DFT results

[r²SCAN] trigonal AcGeIrO6 (P-31c, trigonal): principal EFG component V_zz at the Ac site = -22.8 ×10²¹ V/m², Ac-site field-gradient asymmetry parameter = 0.00, principal EFG component V_zz at the Ge site = 1.44 ×10²¹ V/m², Ge-site field-gradient asymmetry parameter = 0.00, absolute value of the nuclear quadrupole coupling constant of germanium = 6.85 MHz, highest NQR transition frequency for Ge = 1.14 MHz
[r²SCAN] YSc2Pt2In3 (Amm2): principal EFG component V_zz at the Y site = 7.20 ×10²¹ V/m², Y-site field-gradient asymmetry parameter = 0.57, principal EFG component V_zz at the Sc site = 3.75 ×10²¹ V/m², Sc-site field-gradient asymmetry parameter = 0.34, absolute value of the nuclear quadrupole coupling constant of scandium = 19.9 MHz, highest NQR transition frequency for Sc = 4.22 MHz
[r²SCAN+rVV10] trigonal LiCaSbCl6 (P-31c, trigonal): principal EFG component V_zz at the Cl site = 11.9 ×10²¹ V/m², Cl-site field-gradient asymmetry parameter = 0.40, absolute value of the nuclear quadrupole coupling constant of chlorine = 23.4 MHz, highest NQR transition frequency for Cl = 12.0 MHz
[r²SCAN+rVV10] tetragonal CsTl2ZnCl5 (I4/mcm, tetragonal): principal EFG component V_zz at the Zn site = -1.52 ×10²¹ V/m², Zn-site field-gradient asymmetry parameter = 0.00, absolute value of the nuclear quadrupole coupling constant of zinc = 4.50 MHz, highest NQR transition frequency for Zn = 1.35 MHz
[r²SCAN] tetragonal La8Ir5Pd (I-4, tetragonal): principal EFG component V_zz at the Pd site = -9.85 ×10²¹ V/m², Pd-site field-gradient asymmetry parameter = 0.00, absolute value of the nuclear quadrupole coupling constant of palladium = 157 MHz, highest NQR transition frequency for Pd = 47.1 MHz
[r²SCAN] Li4RhGeO6 (C2): principal EFG component V_zz at the Rh site = -18.1 ×10²¹ V/m², Rh-site field-gradient asymmetry parameter = 0.16, principal EFG component V_zz at the Ge site = 2.11 ×10²¹ V/m², Ge-site field-gradient asymmetry parameter = 0.20, absolute value of the nuclear quadrupole coupling constant of germanium = 9.99 MHz, highest NQR transition frequency for Ge = 1.66 MHz
[r²SCAN] tetragonal ScTiGa (P4/nmm, tetragonal): principal EFG component V_zz at the Sc site = -1.68 ×10²¹ V/m², Sc-site field-gradient asymmetry parameter = 0.00, absolute value of the nuclear quadrupole coupling constant of scandium = 8.95 MHz, highest NQR transition frequency for Sc = 1.92 MHz, principal EFG component V_zz at the Ti site = -2.00 ×10²¹ V/m², Ti-site field-gradient asymmetry parameter = 0.00
[r²SCAN] tetragonal strontium magnesium tetrafluoride (I41/a, tetragonal): principal EFG component V_zz at the Sr site = -1.56 ×10²¹ V/m², Sr-site field-gradient asymmetry parameter = 0.00, absolute value of the nuclear quadrupole coupling constant of strontium = 11.5 MHz, highest NQR transition frequency for Sr = 1.92 MHz, principal EFG component V_zz at the Mg site = 0.97 ×10²¹ V/m², Mg-site field-gradient asymmetry parameter = 0.00